DFT results

* ZrSiP2 (space group P1), As substituting for P (next to 1 Si), 1 in 14: r²SCAN+SOC density of electronic states g(E) within roughly 0.4 eV on either side of the Fermi level 0.076 states/eV per atom